1. MgO (magnesium oxide), substitutional Ga on the Mg site adjacent to substitutional Ga on the Mg site: DFT (r2SCAN) transition level ε(+2/0) measured from the VBM 4.47 eV, transition level ε(0/-2) measured from the VBM 5.18 eV
2. cubic TiNiSn (100)/orthorhombic Sr2In2O5 (100) heterojunction: r2SCAN+rVV10 with HSE06 band edges band offset VBM(TiNiSn) − VBM(Sr2In2O5) 1.14 eV, band offset CBM(TiNiSn) − CBM(Sr2In2O5) -0.564 eV
3. InSbSe2 (space group #166), free holes: r2SCAN with spin–orbit coupling (remark: The undoped crystal's own electrons and holes change the coefficient by 10 μV/K or more up to 10²⁰ per cm³ at 300 K, up to 10²⁰ at 600 K and up to 10²⁰ at 900 K, and the second set's often at heavier doping and lower temperature too. Those values hang on the overlap, and on giving electrons and holes the same relaxation time. r2SCAN can close a real gap. HSE06 gives these bands no gap) maximum PF/τ at 600 K with a Seebeck coefficient of at least 100 μV/K in magnitude 90 ×10¹⁰ W/(m K² s)
4. intermetallic SrNiCu2 (space group #160): PET-OMat-S (machine-learned potential) formation energy from the elements -0.07 eV atom⁻¹
5. HfPtSe2Te2 (space group P-3m1), I substituting for Te, 1 in 8: r2SCAN+rVV10+SOC D(E) averaged from about 0.4 eV below to about 0.4 eV above EF 0.297 states/eV per atom
6. ScPaBr6 (space group C2/m): r2SCAN+rVV10 unsigned on-site spin magnetic moment (Sc, w/ SOC) 0.38 μB, unsigned on-site spin magnetic moment (Pa, w/ SOC) 1.19 μB
7. monoclinic PrCuS2 (001) covered by fcc Pt (111): r2SCAN+rVV10 (remark: this method failed a lab check: work of separation) W_sep 1.82 J/m2
8. zirconium rhodium copper silicide ZrRhCuSi2 (space group #119): DFT-PBEsol lowest ω_opt(Γ) (< 0 if imaginary) 116.6 1/cm, ρab (phonon-limited, 300 K) 32.58 μΩ·cm, ρc (phonon-limited, 300 K) 26.35 μΩ·cm, electron-phonon coupling parameter 0.319, electron mean free path λ (300 K) 6.384 nm
9. strontium gallium rhodium oxide Sr8GaRh3O16 (space group #121): DFT (r2SCAN) volumetric mass density 5.81 g/cm³
10. silver copper vanadium selenide AgCu2VSe4 (space group #111): r2SCAN with spin–orbit coupling (remark: The undoped crystal's own electrons and holes change the coefficient by 10 μV/K or more up to 10¹⁹ per cm³ at 900 K, and the second set's often at heavier doping and lower temperature too. Those values hang on the gap, and on giving electrons and holes the same relaxation time. r2SCAN usually makes a gap too narrow. HSE06 gives these bands a gap of 1.59 eV) intrinsic Seebeck coefficient along the a axis at 600 K 435 uV/K, intrinsic Seebeck coefficient along the a axis at 900 K 372 uV/K, thermopower S (undoped, c direction, 600 K) 685 uV/K, thermopower S (undoped, c direction, 900 K) 464 uV/K
11. TaSnBaTlO6 (space group #216), (111) facet: DFT (r2SCAN) (remark: may be polar) surface energy γ 1.12 J/m2
12. YbB2O4Cl (space group #2): DFT (r2SCAN) electron density-of-states effective mass 12 m_0, effective density of states in the conduction band at 300 K 1e+21 cm⁻³, separation between the lowest conduction band and the next one of the same spin 0.00 eV, hole effective mass 3.2 m_0, density-of-states mass md* for holes 6.0 m_0, 300 K effective density of valence-band states NV 3.7e+20 cm⁻³
13. Fe5Rh6Cu (space group Cmmm): DFT (r2SCAN) Cu magnetic moment 0.04 μB
14. tantalum silicide Ta3Si (space group #63): DFT (r2SCAN) formation energy E_f of the most favorable swap defect between two different elements 4.15 eV
15. Ga1.25Y0.75O3 (space group C2/m), random alloy: DFT (r2SCAN) (remark: The cell didn't keep the structure that is given, since its atoms moved up to 1.2 Å from their sites, so its values are those of a distorted form) mean atomic volume 12.3 Å³/atom
16. amorphous Fe-Co-Zr alloy (13 at.% Co and 11 at.% Zr, balance Fe): DFT (r2SCAN) (remark: a learned potential made the glass) gravimetric density 7.646 g/cm³, mean coordination 12.59, average nearest-neighbor bond length 2.659 Å, energy of formation 0.055 eV atom⁻¹
17. IF5 (iodine pentafluoride) (space group #36), (001) biaxial strain, ε = +1%: HSE06+D3 unit cell dimension a 6.721 Å, unit-cell parameter b 7.241 Å, cell parameter along the c axis 8.496 Å, volumetric mass density 3.565 g/cm³, avg. NN distance rNN 1.863 Å, smallest first-neighbour distance of fluorine 1.817 Å; vs lab value: unstrained IF5 (C2/c): density 3.678 g/cm³ (273.15 K)
18. intermetallic Ti3Zn2In (space group #123): DFT (r2SCAN) magnetic transition temperature from mean-field theory (MFT) 383 K, spin-wave bandwidth 451 meV
19. YAlTeO6 (space group P-31c), Mg on Al's site: r2SCAN with HSE06 band edges (remark: further charges may be stable) emission bandwidth at 300 K for electron capture by a center of charge 0 0.72 eV
20. NbRh2Cu (space group P4/mmm), (001) surface, ending in NbCu over 2 Rh: DFT (r2SCAN) E_vac − EF 4.16 eV
21. antiperovskite InLa3C: r2SCAN, from the optical spectrum free-carrier plasma energy 2.10 eV
22. DyP (dysprosium phosphide) (space group #225): DFT (r2SCAN) (remark: 4f levels left out) theoretical band gap 0.00 eV
23. Al5PAs3Sb (space group #5), C2-type order, 50% pairs of dissimilar atoms: GFN1-xTB (tight binding) max. Γ phonon freq. (computed cell) 408.8 1/cm, E_rel (reference: Imm2 ordering, 20% unlike pairs) 0.449 meV atom⁻¹
24. CdCl2-type cadmium bromide, electrons in the conduction band: HSE06 with spin–orbit coupling Seebeck coefficient α for a doping density of 1e+18/cm³ at 900 K -475 uV/K, Seebeck coefficient α for a doping density of 1e+19/cm³ at 900 K -281 uV/K, Seebeck coefficient α for a doping density of 1e+20/cm³ at 900 K -116 uV/K